Compound  Symmetry  Case  Theory  one-dimensional root-mean-square displacement of tellurium at 298 K from dispersion-corrected r2SCAN [Å]
Tb5GeTe4  C2/m  element: Te  r2SCAN+rVV10, harmonic  0.0885